Computed values

N12 run on Sc3Se2Te2 (#12) finished: E_f = -1.34 eV per atom